formula & space group & system & theory & remark & result \\
\hline
Fm-3m MgO(100) on Pm-3m BaSnO3(100) & - & - & r2SCAN+rVV10 & - & work of separation 2.32 J/m²; shortest distance across 2.12 Å; interface dipole -0.52 eV \\
ordered W$_{0.25}$Mo$_{0.75}$S$_2$ & P$\bar{6}$m2 & Mo 3d5/2 core electrons & HSE06 & - & binding energy from the valence band top 227.65 eV \\
La2PBr2 & C2/m & - & HSE06+D3(BJ) & - & density of states within about 0.4 eV of the Fermi level 0.250 states/eV per atom \\
LaAuSnTe$_3$ & P2$_1$/m & - & r2SCAN+rVV10 & - & electron density of states mass 0.33 m_e; effective density of conduction states at 300 K 4.7e+18 per cm³; distance to the next conduction band 0.16 eV; hole mass 0.39 m_e; hole density of states mass 0.53 m_e; effective density of valence states at 300 K 9.6e+18 per cm³ \\
MnNi$_2$Pd & P4/mmm & - & r2SCAN + spin-orbit coupling & - & orbital moments (spins along c, Ni) 0.043 μB; orbital moments (spins along a, Ni) 0.041 μB \\
Rb$_2$AgHg & P2$_1$/m & - & r2SCAN & - & interband ε2 (0.5 eV) 13; interband ε2 (0.75 eV) 7.7; interband ε2 (1 eV) 3.5; interband ε2 (1.25 eV) 5.6; interband ε2 (1.5 eV) 6.5; interband ε2 (2 eV) 10 \\
Ta$_5$S$_8$ & P312 & - & HSE06 & - & calculated band gap 0.0 eV \\
K2TeS3 & P21/c & - & r2SCAN & - & formation energy -0.9 eV per atom \\
TlCaCdBr5 & C2/c & - & r2SCAN+rVV10 & - & energy above hull 64 meV/atom; cohesive energy 3.11 eV/atom; density 4.58 g/cm³; formation energy with spin-orbit coupling -1.419 eV/atom \\
ordered ScAl$_{0.5}$Ga$_{0.5}$ & P4/mmm & - & PBEsol & - & elastic constant C13 73.88 GPa; elastic constant C33 97.72 GPa; elastic constant C44 84.65 GPa; Drude plasma energy (mean over directions) 3.600 eV; Drude plasma energy (in the basal plane) 3.588 eV; Drude plasma energy (along c) 3.624 eV \\
NaMgHgSb & F-43m & - & r2SCAN & - & r2SCAN gap without the coupling 0.53 eV \\
LaCoZnGa$_2$ & I$\bar{4}$m2 & - & PBEsol & - & volume 18 Å³ per atom \\
Dy(SeO$_3$)Cl & Pnma & - & r2SCAN & 4f levels left out & energy above hull 0.0 meV/atom; density 4.86 g/cm³ \\
CrOCl & - & 2D sheet, -0.5% uniaxial strain in its plane, at right angles to a shortest lattice vector & HSE06 & - & ionization potential 7.6 eV \\
Mg$_2$GaVO$_6$ & R3 & - & r2SCAN & - & mean on site force constant (Mg) 180 N/m; mean on site force constant (Ga) 290 N/m; mean on site force constant (V) 520 N/m; mean on site force constant (O) 232 N/m \\
ScMgBi$_2$ & R3m & - & r2SCAN+rVV10 & - & formation energy -0.4 eV per atom \\
Ac(OH)$_2$Cl & P2$_1$/m & - & HSE06 & - & calculated band gap 6.4 eV \\
ordered MgSb$_{1.5}$As$_{0.5}$ & C2 & - & PBEsol & - & calculated band gap 0.7 eV \\
MnFe$_{14}$Ir & Cmmm & - & r2SCAN & - & field gradient Vzz (Mn) 1.00 ×10²¹ V/m²; field gradient's asymmetry (Mn) 0.92; quadrupole coupling size (Mn) 8.01 MHz; highest NQR line (Mn) 2.15 MHz \\
Ta$_4$NbGe$_3$ & I4/mcm & - & r2SCAN & - & mean Bader basin volume (Ta) 15.9 Å³; mean Bader basin volume (Nb) 14.6 Å³; mean Bader basin volume (Ge) 17.8 Å³ \\
La$_2$PtCu$_3$ & Pmm2 & - & BEEF-vdW & - & volume 22 Å³ per atom \\
GaAs & - & complex of a sulfur dopant on an arsenic site and a carbon dopant on an arsenic site & r2SCAN & - & binding energy (positive if they attract) (C_As(-1) + S_As(+1) → C_As–S_As(0)) 0.29 eV \\
CdZn$_2$Se$_3$ & Imm2 & at 1 GPa & PBEsol & doubtful & mean electronic relative permittivity 7.630; long-wavelength refractive index (mean over directions) 2.762 \\
LaCoAl4 & Pmma & - & r2SCAN & - & rms displacement at 298 K (Al, a) 0.078 Å; rms displacement at 298 K (Al, b) 0.079 Å; rms displacement at 298 K (Al, c) 0.084 Å \\